Calculated properties

Within r²SCAN+U, CsNpF5 (space group C2/c) is found to have a unit cell volume of 764.4 Å³ and a number of formula units Z of 4.

Rb4WRe2O12 (space group P-3) was studied in r2SCAN, where its volume of the unit cell equals 744.8 Å³ and its number of formula units Z equals 2.

Within PBEsol, monoclinic Ag₂HgSnSSe₃ (space group Cm, no. 8) is found to have a cell volume V of 422.6 Å³ and a number of formula units Z of 2.

NaCo3(HPO4)2(PO4) (space group C2/c) was studied in r²SCAN+U, where its unit-cell volume (84 atoms) equals 857.6 Å³.

Within r2SCAN, monoclinic CaTe₂O₅ (space group P2₁/c, no. 14) is found to have a unit cell volume (32 atoms) of 546.9 Å³.

Within PET-OMAD-S (machine-learned potential), rhombohedral TlAsTe₂ (space group R3m, no. 160) is found to have a volume of the unit cell (hexagonal axes, 12 atoms) of 353.8 Å³.

Within PBEsol, monoclinic Ga₂Al₄P₃As₃ (space group Cm, no. 8) is found to have a conventional cell volume (Z = 2) of 517.8 Å³.

Within LDA, InB3Al2N6 (space group P3m1) is found to have a unit-cell volume of 104.3 Å³ and a number of atoms in the cell of 12.

monoclinic Ti₅MnC₆ (space group C2/m, no. 12) was studied in r2SCAN, where its unit cell volume equals 237.6 Å³, its number of atoms in the cell equals 24 and its volume per atom equals 9.900 Å³.

Within r2SCAN, orthorhombic Ti₂Ir (space group Cmcm, no. 63) is found to have a volume of the unit cell of 182.5 Å³ and a number of formula units Z of 4.

orthorhombic MgZnBr₄ (space group Cmmm, no. 65) was studied in SevenNet-l3i5 (machine-learned potential), where its cell volume equals 336.0 Å³ and its number of formula units Z equals 2.

Within optB88-vdW, hexagonal lanthana is found to have a unit cell volume (Z = 1) of 83.09 Å³ and a volume per atom of 16.62 Å³.

Within r²SCAN+rVV10, Li6Co3I14 (space group P-1) is found to have a volume of the conventional unit cell of 676.0 Å³ and a number of formula units Z of 1.

monoclinic LiPr₂(CN₂)₂F₃ (space group C2/c, no. 15) was studied in r²SCAN+rVV10, where its unit cell volume (48 atoms) equals 583.7 Å³ and its volume per atom equals 12.16 Å³.

rhombohedral Bi₂S₃ (bismuth(III) sulfide) (space group R3̄m, no. 166) was studied in LDA, where its conventional cell volume (hexagonal axes, 15 atoms) equals 366.3 Å³.

γ-copper(I) bromide (space group F4̄3m, no. 216) was studied in MS2, where its volume of the conventional unit cell equals 179.6 Å³, its number of formula units Z equals 4 and its volume per atom equals 22.45 Å³.